DFT results

compound; space group; system; method; remark; result; expt.
TaNb2Co9; -; (0001) film, about 12 Å thick (on the ordered crystal's own axes), with Ir for the outermost Co; PBEsol+DMFT; -; Sommerfeld parameter γ 41.62 mJ/(mol K²); -
orthorhombic Mo2IrNi; Pmmm, no. 47; -; PET-OMAD-S (machine-learned potential); -; "lowest Γ-point phonon frequency excluding acoustic modes (imaginary reported as negative) 122.1 cm-1; average linear CTE at 300 K 7.658 ×10⁻⁶ K⁻¹; Grüneisen constant γ at 300 K 2.241; C_p(300 K) 95.56 J/(mol K); standard entropy at 298.15 K 126.56 J/(mol K)"; -
orthorhombic La4AsP3; Cmmm, no. 65; -; r2SCAN+rVV10; -; "E_hull 3 meV atom⁻¹; energy of cohesion 5.65 eV per atom; DOS(E_F) 0.017 per eV per atom; Sommerfeld parameter γ from the bare DOS at E_F 0.32 mJ/(mol K²); density ρ 5.34 g/cc"; -
tetragonal InSc2Ni; P4/mmm, no. 123; -; PBEsol+DMFT; -; Sommerfeld parameter γ 6.304 mJ/(mol K²); -
TeO2; P-421m; element: O; harmonic phonons in HSE06+D3 (as a correction to r2SCAN+rVV10's); -; "first phononic band gap edge ratio ω_top/ω_bottom from HSE06 (1 when there is no gap) 1.04; zero-point vibrational energy calculated with HSE06 63.0 meV atom⁻¹; vibrational entropy at 298 K (HSE06) 71.7 J/(mol K); C_V (298 K, harmonic, HSE06) 57.9 J/(mol K); average vibrational frequency of oxygen atoms with the HSE06 hybrid functional 419 cm-1; average force constant of oxygen (HSE06) 213 N/m"; TeO2 (P41212): standard entropy 73.7 J/(mol K) (298 K), heat capacity 15.268 cal/(mol K) (298 K)
orthorhombic Sc2MnC3; Pbam, no. 55; -; r²SCAN; -; "E_hull 24 meV atom⁻¹; energy of cohesion 6.16 eV per atom; DOS(E_F) 0.27 per eV per atom; Sommerfeld parameter γ from the bare DOS at E_F 3.90 mJ/(mol K²); density ρ 4.47 g/cc"; -
PdO2F5; P1; -2.4% uniaxial strain along [001]; PBEsol+DMFT; -; Sommerfeld parameter γ 34.208 mJ/(mol K²); -
tetragonal HfNbIn; I4mm, no. 107; -; PBEsol+DMFT; -; Sommerfeld parameter γ 8.991 mJ/(mol K²); -
hexagonal ScAl2; P63/mmc, no. 194; -; r²SCAN; -; "E_hull 6 meV atom⁻¹; energy of cohesion 4.26 eV per atom; DOS(E_F) 0.56 per eV per atom; Sommerfeld parameter γ from the bare DOS at E_F 3.96 mJ/(mol K²); density ρ 3.05 g/cc"; ScAl2 (Fd-3m): density 3.017 g/cm³ (X-ray density)
Ti2GaC MAX phase; P63/mmc, no. 194; -; r²SCAN; -; "C_V,m at 50 K 12.8 J/(mol K); C_V,m at 100 K 35.6 J/(mol K); C_V,m at 200 K 64.8 J/(mol K); C_V,m at 298 K 79.2 J/(mol K); C_V,m at 600 K 93.6 J/(mol K); C_V,m at 1000 K 97.2 J/(mol K)"; -
orthorhombic ZrVMn; Amm2, no. 38; -; r²SCAN; -; "E_hull 56 meV atom⁻¹; energy of cohesion 4.63 eV per atom; DOS(E_F) 0.97 per eV per atom; Sommerfeld parameter γ from the bare DOS at E_F 6.84 mJ/(mol K²); density ρ 6.63 g/cc"; -
cubic Nb6FeIn; Pm-3, no. 200; -; r²SCAN; -; "E_hull 46 meV atom⁻¹; energy of cohesion 5.71 eV per atom; DOS(E_F) 0.86 per eV per atom; Sommerfeld parameter γ from the bare DOS at E_F 16.24 mJ/(mol K²); density ρ 8.55 g/cc"; -
orthorhombic Y4AuCSb; Cmcm, no. 63; -; r²SCAN; -; "E_hull 40 meV atom⁻¹; energy of cohesion 5.12 eV per atom; DOS(E_F) 0.30 per eV per atom; Sommerfeld parameter γ from the bare DOS at E_F 4.90 mJ/(mol K²); density ρ 6.55 g/cc; spin-orbit-corrected formation energy per atom -0.841 eV per atom"; -
beta-Cr2N; P-31m, no. 162; -; PBEsol+DMFT; -; Sommerfeld parameter γ 12.201 mJ/(mol K²); -
monoclinic Nd3Pt7Sb4; C2/m, no. 12; -; r²SCAN; 4f levels left out; "E_hull 19 meV atom⁻¹; DOS(E_F) 0.45 per eV per atom; Sommerfeld parameter γ from the bare DOS at E_F 15.0 mJ/(mol K²); density ρ 12.97 g/cc; spin-orbit-corrected formation energy per atom -0.932 eV per atom"; -
tetragonal La3Cu2S6; I4/mmm, no. 139; -; r²SCAN; -; "E_hull 86 meV atom⁻¹; energy of cohesion 5.13 eV per atom; DOS(E_F) 0.09 per eV per atom; Sommerfeld parameter γ from the bare DOS at E_F 2.4 mJ/(mol K²); density ρ 5.12 g/cc"; -
orthorhombic Ag2SbAsS4; Imma, no. 74; -; r²SCAN; -; "E_hull 104 meV atom⁻¹; energy of cohesion 2.99 eV per atom; DOS(E_F) 0.03 per eV per atom; Sommerfeld parameter γ from the bare DOS at E_F 0.48 mJ/(mol K²); density ρ 5.58 g/cc; spin-orbit-corrected formation energy per atom -0.110 eV per atom"; -
Ba3Fe3NbSi2O14; P321; -; r2SCAN+U; -; "vibrational entropy at 50 K 46 J/(mol K); vibrational entropy at 100 K 147 J/(mol K); vibrational entropy at 200 K 338 J/(mol K); vibrational entropy at 298 K 492 J/(mol K); vibrational entropy at 600 K 830 J/(mol K); vibrational entropy at 1000 K 1106 J/(mol K)"; -
hexagonal Mo2Ga2C; P63/mmc, no. 194; -; r²SCAN; -; "heat capacity per unit mass at 300 K 0.319 kJ/(kg K); electronic heat capacity 1.5 J/(mol K)"; -
NbNi12Si3; P4/mmm; -; r²SCAN; -; "E_hull 15 meV atom⁻¹; energy of cohesion 5.15 eV per atom; DOS(E_F) 0.22 per eV per atom; Sommerfeld parameter γ from the bare DOS at E_F 8.2 mJ/(mol K²); density ρ 8.45 g/cc"; -
trigonal TaNbS4; P-3m1, no. 164; -; PBEsol+DMFT; -; Sommerfeld parameter γ 13.110 mJ/(mol K²); -
CoPtSi4; P4/mmm; -; r²SCAN; -; "E_hull 0.0 meV atom⁻¹; energy of cohesion 5.28 eV per atom; DOS(E_F) 0.20 per eV per atom; Sommerfeld parameter γ from the bare DOS at E_F 2.82 mJ/(mol K²); density ρ 7.20 g/cc; spin-orbit-corrected formation energy per atom -0.435 eV per atom"; -
cubic antiperovskite Mg3NSb; -; -; PET-OMAD-S (machine-learned potential); -; "lowest Γ-point phonon frequency excluding acoustic modes (imaginary reported as negative) 153.0 cm-1; average linear CTE at 300 K 13.56 ×10⁻⁶ K⁻¹; Grüneisen constant γ at 300 K 1.519; C_p(300 K) 110.60 J/(mol K); standard entropy at 298.15 K 127.10 J/(mol K)"; -
monoclinic Mn4SiO4(TeO3)Br2; P21/m, no. 11; -; r2SCAN+U+rVV10; -; "C_V,m at 50 K 76 J/(mol K); C_V,m at 100 K 159 J/(mol K); C_V,m at 200 K 250 J/(mol K); C_V,m at 298 K 297 J/(mol K); C_V,m at 600 K 348 J/(mol K); C_V,m at 1000 K 364 J/(mol K)"; -